{"formula": "AlB3N2P2", "sg": "Cm", "case": "sheet, 1 layer", "xc": "HSE06+D3", "cleavage energy [J/m²]": 0.28}
{"formula": "platinum silicide PtSi", "sg": "P4/nmm, no. 129", "xc": "r²SCAN", "shear modulus [GPa]": 91.3, "Young's modulus [GPa]": 237, "Poisson ratio": 0.30, "density [g/cm³]": 12.8, "hydrostatic bulk modulus [GPa]": 192, "universal anisotropy index": 0.79, "experimental value": "PtSi (Pnma): density 12.4 g/cm³ (300 K)"}
{"formula": "scandium iron silicide ScFe6Si6", "sg": "P6/mmm, no. 191", "xc": "r²SCAN", "permittivity at 633 nm (ε1)": 3.8, "permittivity at 633 nm (ε2)": 20}
{"formula": "NpI2Cl3", "sg": "Imm2, no. 44", "xc": "r2SCAN+rVV10", "distance to the next valence band of its spin [eV]": 0.27}
{"formula": "Ag2SnTe2S", "sg": "Cmc21", "case": "holes", "xc": "HSE06 + SOC", "highest power factor over relaxation time (300 K) [×10¹⁰ W/(m K² s)]": 9.7, "highest power factor over relaxation time (600 K) [×10¹⁰ W/(m K² s)]": 19, "highest power factor over relaxation time (900 K) [×10¹⁰ W/(m K² s)]": 26}
{"formula": "SrTiO3 (110) (Pm-3m)/ZnTe (110) (F-43m) stack, coincidence cell 2", "xc": "r2SCAN+rVV10", "work of separation [J/m²]": 0.351, "shortest distance across [Å]": 1.96, "interface dipole [eV]": -0.277}
{"formula": "SrMo2O12As2", "sg": "P21/c, no. 14", "case": "window: 770 1250", "xc": "r²SCAN", "strongest infrared line between 770 and 1250 cm⁻¹ [cm⁻¹]": 770, "strength of the strongest infrared line between 770 and 1250 cm⁻¹ [km/mol per formula unit]": 3257, "strength per volume of all the infrared lines between 770 and 1250 cm⁻¹ [km/mol per Å³]": 30.27, "share of the strongest infrared line between 770 and 1250 cm⁻¹ in the strength of all [%]": 23, "highest vibration at Γ, without the longitudinal shift [cm⁻¹]": 1000}
{"formula": "Ni5Cu7 intermetallic", "sg": "Cmmm, no. 65", "xc": "r²SCAN", "plasma frequency [eV]": 5.44, "rms Fermi velocity [×10⁵ m/s]": 4.28, "resistivity times mean free path [×10⁻¹⁶ Ω m²]": 9.71, "lowest plasma frequency [eV]": 5.33, "highest plasma frequency [eV]": 5.59, "resistivity times mean free path along best axis [×10⁻¹⁶ Ω m²]": 9.15}
{"formula": "P2Se5", "sg": "P21/c, no. 14", "xc": "vdW-DF-cx", "formation energy [eV per atom]": 0.02}
{"formula": "Tl4SeCl2", "sg": "I-42d, no. 122", "xc": "r2SCAN+rVV10", "mean Bader charge (Tl) [e]": 0.60, "mean Bader charge (Se) [e]": -0.94, "mean Bader charge (Cl) [e]": -0.73}
{"formula": "gold tin antimonide Au4SnSb", "sg": "F-43m, no. 216", "xc": "r²SCAN", "colour CIELAB (L*)": 78, "colour CIELAB (a*)": 1, "colour CIELAB (b*)": -11, "colour CIELAB (C*)": 11}
{"formula": "In2CuSe3Cl(010) surface", "sg": "Cm, no. 8", "case": "6.1 Å film", "xc": "r2SCAN+D3(BJ)-ATM", "surface electron affinity [eV]": 4.44}